First-principles data

Mg4P6N12Te (I-43m) / r2SCAN / electric field gradient (EFG) Vzz at nitrogen nuclei: 5.81 ×10²¹ V/m² / ηQ(N): 0.60 / size of the N NMR quadrupolar coupling CQ: 2.87 MHz / highest zero-field quadrupole resonance frequency of the N nuclei: 2.58 MHz / electric field gradient (EFG) Vzz at tellurium nuclei: 0.00 ×10²¹ V/m²
AgPdInO4 (Imma) / r2SCAN / average electron effective mass: 0.48 m_e
monoclinic zirconia (P2_1/c), F_{i}–Si_{Zr} / HSE06 (remark: Si_Zr–F_i can rearrange into a lower defect; F_i can rearrange into a lower defect) / Eb for EF at midgap (energy released on pairing): 0.90 eV
NaInGe2Cl8 (P-1) / r2SCAN+rVV10 / in-plane electron effective mass: 2.7 m_e / conduction-band density-of-states effective mass: 5.0 m_e / effective density of states at the conduction band edge at 300 K: 2.8e+20 per cm³ / gap to the next-higher conduction band: 1.04 eV / hole effective mass mh*: 2.1 m_e / in-plane hole effective mass: 2.6 m_e
ReMo3O12 (Im-3m) / HSE06 / computed E_gap: 0.00 eV
lithium borocarbide (LiBC) (P6_3/mmc), ion: Li, by: vacancy, directions: 1 / a search for hops corrected in HSE06 (with a learned potential, which alone relaxed some or all structures) / activation energy for lithium migration by the vacancy mechanism along the most favourable path, calculated with HSE06: 0.83 eV
ordered Mg0.2Zn0.8Se0.8Te0.2 (Imm2) / PBEsol / average electron effective mass: 0.11 m_e
ordered SrZn0.5Cd0.5OS (Cm) / SevenNet-0 (machine-learned potential) / bulk modulus B0: 58 GPa
ZnZrTe2 (Amm2) / r2SCAN / reflectivity (450 nm): 42 % / reflectivity (550 nm): 40 % / reflectivity (633 nm): 42 % / reflectivity (650 nm): 42 %
Fr6H5Br (C2/m) / r2SCAN+rVV10 / average volume of francium atoms by Bader partitioning: 47.3 Å^3 / average volume of hydrogen atoms by Bader partitioning: 20.8 Å^3 / average volume of bromine atoms by Bader partitioning: 44.9 Å^3
ZrNi4Zn (F-43m) / r2SCAN / energy of the highest-frequency phonon mode: 48 meV
PH4Br (P4/nmm), +4.5% shear strain between [100] and [001] / HSE06+D3 / computed E_gap: 5.28 eV
La3Mg4In4 (Immm) / r2SCAN / second-order elastic constant C44: 32.6 GPa / second-order elastic constant C55: 39.8 GPa / second-order elastic constant C66: 52.2 GPa
CH3I (Pnma) / r2SCAN+rVV10 shifted to the HSE06 gap / absorption threshold for vertical transitions at α = 1 μm⁻¹: 4.73 eV / computed onset energy in excess of the band gap Eg: 0.28 eV / absorption threshold for vertical transitions at α = 10 μm⁻¹: 5.12 eV / direct-transition absorption coefficient α(589 nm): 0.00 per μm / ideal solar conversion efficiency of a 0.5 micron thick PV cell without phonon-assisted absorption: 0.0 %
HfRhPtIn (F-43m) / r2SCAN / occupation n_5s per In atom: 1.1 / barycentre of the filled part of the In 5s band referenced to the Fermi energy: -7.04 eV / occupation n_5p per In atom: 2.3 / barycentre of the filled part of the In 5p band referenced to the Fermi energy: -3.95 eV
Y8Ir (P-62m) / r2SCAN / yttrium 4d density of states at the Fermi energy per eV per yttrium atom: 0.87 / iridium 5d density of states at the Fermi energy per eV per iridium atom: 0.20
La2MgO4 (I4/mmm), electrons / HSE06 with spin–orbit coupling / S (300 K, doping 1e+18 cm⁻³): -405 uV/K / S (300 K, doping 1e+19 cm⁻³): -214 uV/K / S (300 K, doping 1e+20 cm⁻³): -69 uV/K
AgSb2TeS3 (R-3m) / r2SCAN+rVV10 (remark: metallic, and in good metals electrons carry most of the heat) / B/G ratio: 4.42 / speed of sound (longitudinal): 3.75 km s⁻¹ / shear sound velocity: 1.56 km s⁻¹ / Debye velocity: 1.77 km s⁻¹ / Debye temperature: 178 K / κph,min: 0.44 W/(m·K)
Mo4Co3Ir (Pmm2), pressure: 4 GPa / SCAN+rVV10 / density of states N(E) averaged over approximately EF ± 0.2 eV: 0.864 states/eV per atom
Bi4FeAl7O18 (P2) / r2SCAN+U / net spin moment: 0.00 μB per atom
iron disilicide (FeSi2) (Cmce), holes / r2SCAN with spin–orbit coupling (remark: The undoped crystal's own electrons and holes change the coefficient by 10 μV/K or more up to 10¹⁹ per cm³ at 900 K, and the second set's often at heavier doping and lower temperature too. Those values hang on the gap, and on giving electrons and holes the same relaxation time. HSE06 gives these bands a gap of 1.60 eV) / (S²σ/τ)_max at T = 300 K subject to abs(S) ≥ 100 μV/K: 9.8 ×10¹⁰ W/(m K² s)
YGeF7 (P21), holes / HSE06 with spin–orbit coupling (remark: The holes are so heavy that they may hop rather than move in bands, which the calculation assumes) / S (600 K, doping 1e+18 cm⁻³): 819 uV/K / S (600 K, doping 1e+19 cm⁻³): 621 uV/K / S (600 K, doping 1e+20 cm⁻³): 422 uV/K / S (600 K, doping 1e+21 cm⁻³): 223 uV/K
Ti5Si (R32) / r2SCAN / reflectivity (450 nm): 61 % / reflectivity (550 nm): 56 % / reflectivity (633 nm): 58 % / reflectivity (650 nm): 58 %
Sc2MnCuC (P4/mmm) / r2SCAN / real relative permittivity (n² − k²) at 633 nm: 2.8 / imaginary permittivity ε″ at 633 nm: 11
Ba5B4TeO14 (P4/mnc) / r2SCAN / Ba-projected ⟨ωph⟩: 100 cm-1 / B-projected ⟨ωph⟩: 881 cm-1 / Te-projected ⟨ωph⟩: 244 cm-1 / O-projected ⟨ωph⟩: 451 cm-1
1L-phosphorene supported on Ru (10-10) / r2SCAN+rVV10 (remark: the sheet didn't stay whole) / Wad (unrelaxed): 5.23 J/m^2 / interlayer distance: 1.49 Å / contact work function: 4.86 eV / vacuum-level shift ΔE_vac upon sheet adsorption: -0.446 eV
Hf4NiP (P4/mcc) / r2SCAN / occupation n_5d per Hf atom: 3.1 / barycentre of the filled part of the Hf 5d band referenced to the Fermi energy: -1.92 eV / occupation n_3d per Ni atom: 8.7 / barycentre of the filled part of the Ni 3d band referenced to the Fermi energy: -2.55 eV / occupation n_3p per P atom: 3.6 / barycentre of the filled part of the P 3p band referenced to the Fermi energy: -4.60 eV
La4SbS3 (Pmmm) / r2SCAN+rVV10 / electric field gradient (EFG) Vzz at antimony nuclei: -2.26 ×10²¹ V/m² / ηQ(Sb): 0.08 / size of the Sb NMR quadrupolar coupling CQ: 29.7 MHz / highest zero-field quadrupole resonance frequency of the Sb nuclei: 8.89 MHz
NiPdO3 (Imm2) / r2SCAN+U / ωp: 0.66 eV / root-mean-square Fermi velocity: 2.09 ×10⁵ m/s / product of electrical resistivity ρ and carrier mean free path λ: 262 ×10⁻¹⁶ Ω m² / min. plasma freq.: 0.31 eV / plasma frequency along the direction where it is highest: 1.05 eV / resistivity scaling figure of merit ρλ for the best axis: 112 ×10⁻¹⁶ Ω m²
NaCl-type gadolinium phosphide / r2SCAN / occupation n_5d per Gd atom: 2.0 / occupation n_4f per Gd atom: 7.1 / barycentre of the filled part of the Gd 4f band referenced to the Fermi energy: -4.77 eV / occupation n_3p per P atom: 3.9 / barycentre of the filled part of the P 3p band referenced to the Fermi energy: -2.01 eV
molybdenum phosphide (MoP) (P6_3/mmc) / r2SCAN / lowest zone-centre optic mode frequency (negative when imaginary): 119.3 cm-1
Ga in place of Si at the interface of SiO2 on Si(110), graded model, 1.59×10¹⁴ per cm² / HSE06 (remark: includes band bending; an idealized interface; this method failed its lab check) / upward shift of the SiO2 band edges relative to silicon caused by the dopant: 0.26 eV